Calculated properties

Task: estimate the r²SCAN result for YMg2ZrAu4 [#123].
Answer: Fermi-level DOS including spin-orbit effects 0.52 per eV per atom

Task: estimate the r²SCAN result for BaCaAu [#61].
Answer: Fermi-level DOS including spin-orbit effects 0.79 per eV per atom

Task: estimate the r²SCAN result for Ni2IrCu [#65].
Answer: Fermi-level DOS including spin-orbit effects 1.01 per eV per atom and cohesive energy per atom with spin-orbit coupling (SOC) 4.83 eV per atom

Task: estimate the r²SCAN result for Sc3Ni8Pt [R3m].
Answer: Fermi-level DOS including spin-orbit effects 0.69 per eV per atom and cohesive energy per atom with spin-orbit coupling (SOC) 4.96 eV per atom

Task: estimate the r²SCAN result for VNi3Pt3 [#176].
Answer: Fermi-level DOS including spin-orbit effects 1.03 per eV per atom and cohesive energy per atom with spin-orbit coupling (SOC) 5.11 eV per atom

Task: estimate the r²SCAN result for ordered Mg0.5Zn0.5Au [#119].
Answer: Fermi-level DOS including spin-orbit effects 0.19 per eV per atom

Q: What does r²SCAN give for Hf3Zr3CuSb2 [#189]?
A: The Fermi-level DOS including spin-orbit effects is 0.63 per eV per atom.

Task: estimate the r²SCAN+rVV10 result for PtCrTe4 [#10].
Answer: Fermi-level DOS including spin-orbit effects 0.25 per eV per atom

Q: What does r²SCAN give for Pd4Ag4Au [I4/mmm]?
A: The Fermi-level DOS including spin-orbit effects is 0.35 per eV per atom.

Q: What does r²SCAN give for ScAuAl [#190]?
A: The Fermi-level DOS including spin-orbit effects is 0.33 per eV per atom.

Task: estimate the r²SCAN result for AgAuZn2 [#8].
Answer: Fermi-level DOS including spin-orbit effects 0.23 per eV per atom

Task: estimate the r²SCAN result for La2Pt7Ga12 [#174].
Answer: Fermi-level DOS including spin-orbit effects 0.24 per eV per atom

Q: What does r²SCAN+rVV10 give for Ba3TlBr [#11]?
A: The Fermi-level DOS including spin-orbit effects is 0.55 per eV per atom.

Q: What does r²SCAN give for Ca2Au6Al3 [#167]?
A: The Fermi-level DOS including spin-orbit effects is 0.35 per eV per atom.

Q: What does r²SCAN give for Ca3Pd8Bi [#160]?
A: The Fermi-level DOS including spin-orbit effects is 0.63 per eV per atom.

Task: estimate the r²SCAN result for Tl2U3OsO12 [Cm].
Answer: Fermi-level DOS including spin-orbit effects 0.48 per eV per atom